First-principles data

- Ni2Ge3O8 (C2/m), (110) surface, 14.6 Å film: CHGNet 0.3.0 (machine-learned potential) surface formation energy 0.8 J/m²
- HPOF2 (Pbca): r2SCAN+rVV10 energy above the hull (EAH) 26 meV/atom, cohesion energy 4.11 eV per atom, theoretical density 2.22 g/cm³
- Sn8NiLa4 (Pmm2): r²SCAN G 35.4 GPa, E-modulus 88.3 GPa, Poisson's ratio 0.25, theoretical density 7.09 g/cm³, inverse volume compressibility 56.4 GPa, universal anisotropy index A^U 0.61
- NbTaHfC3 (I4mm): GGA-PBEsol lowest zone-center optical phonon frequency (negative if imaginary) 143.8 cm-1, e-ph resistivity at room temperature (I ∥ ab) 22.85 μΩ·cm, phonon-limited electrical resistivity ρc at room temperature 16.35 μΩ·cm, electron-phonon coupling strength λ 0.692, electron mean free path λ (300 K) 4.818 nm
- Au14AgPd (Amm2): r²SCAN average Pd Bader charge 0.03 e, average Ag Bader charge 0.29 e, average Au Bader charge -0.02 e
- FeOBr (Pmmn): r2SCAN+U+rVV10 nearest-neighbour Fe–O distance 1.96 Å, nearest-neighbour Fe–Br distance 2.53 Å
- TlRb2Br5 (I4mm): r2SCAN+rVV10 energy above the hull (EAH) 46 meV/atom, cohesion energy 2.71 eV per atom, theoretical density 4.20 g/cm³, formation energy with SOC -1.279 eV per atom
- Al2Au4ScY (R-3m): r²SCAN unscreened intraband plasma energy 5.75 eV, minimum unscreened plasma energy over polarizations 5.13 eV, lowest plasmon excitation energy 12.85 eV, −ε′/ε″ (633 nm) 0.54, solar energy absorption of an opaque layer 35 %, T_lum (film thickness 10 nm) 30 %
- BiCa2Sr2SbO (I4mm), free carriers (electrons): r2SCAN + SOC (remark: The undoped crystal's own electrons and holes change the coefficient by 10 μV/K or more up to 10¹⁸ per cm³ at 900 K, and the second set's often at heavier doping and lower temperature too. Those values hang on the gap, and on giving electrons and holes the same relaxation time. r2SCAN usually makes a gap too narrow. HSE06 gives these bands a gap of 0.90 eV) thermoelectric power (TEP) at 600 K with doping of 1e+18 per cubic centimetre -423 uV/K, thermoelectric power (TEP) at 600 K with doping of 1e+19 per cubic centimetre -232 uV/K, thermoelectric power (TEP) at 600 K with doping of 1e+20 per cubic centimetre -86 uV/K
- Cu2BaSi (P6_3/mmc): PET-OMAD-S (machine-learned potential) B0 55 GPa
- PdLaSi (P-6m2), +1.2% uniaxial strain along [1-100]: PET-MAD-S 1.6 (machine-learned potential) lowest zone-center optical phonon frequency (negative if imaginary) 99.29 cm-1
- MgCu2-type Rh2Ba: r²SCAN G 31.1 GPa, E-modulus 85 GPa
- Sc2CF2 (P-3m1), Zr on Sc's site, in the growth that favours it most: r2SCAN+rVV10 with HSE06 band edges ΔHf (EF = E_VBM + Eg/2) 0.11 eV
- IrPuRbO6 (C2/m): r²SCAN magnetization 0.067 T, spin polarization of the density of states at the Fermi level 46 %
- La2Zn3In5 (Ibam): r²SCAN reflectance at 450 nm 61 %, reflectance at 550 nm 59 %, reflectance at 633 nm 60 %, reflectance at 650 nm 60 %
- Sn3Al2Sr3 (Cmcm): r²SCAN ρ × λ (worst axis) 157 ×10⁻¹⁶ Ω m²
- SbSeF (P3m1), vacant F site: DD-RSH-CAM (remark: The perfect crystal gains by a distortion that a defect or a carrier set off in another calculation, so it is probably unstable at 0 K, and these numbers are for the undistorted form) (0/+) charge transition level above the VBM 1.32 eV, donor ionization energy (0/+) 0.00 eV
- ZrCuZn (Immm): r²SCAN imaginary part of the dielectric constant due to interband transitions at 3 eV 11, imaginary part of the dielectric constant due to interband transitions at 5 eV 7.8
- In3Cr2Cl7 (C2/m): r2SCAN+U+rVV10 occupied Cl 3p band centre relative to EF -4.59 eV
- Al2BaSi2 (Pnma), hole carriers: HSE06 + SOC maximum power factor per unit relaxation time (PF/τ) at room temperature 4.3 ×10¹⁰ W/(m K² s), maximum power factor per unit relaxation time (PF/τ) at 600 K 12 ×10¹⁰ W/(m K² s), maximum power factor per unit relaxation time (PF/τ) at 900 K 22 ×10¹⁰ W/(m K² s)
- VCoTlS3 (P2_1/m): r²SCAN hole effective mass along b 1.2 m₀, a-axis hole effective mass 5.7 m₀
- cubic SmRh(110)/cubic Bi12GeO20(110): r2SCAN+rVV10 with HSE06 band edges (remark: this method failed a lab check: a barrier's change between two metals on one substrate; 4f levels left out) ΦBp 2.30 eV
- Al2PtNb (Cmmm): PET-OMat-S (machine-learned potential) mean atomic volume 16 Å³/atom
- AlInAu6Sr2 (C2/m): r²SCAN formation energy per atom -0.6 eV per atom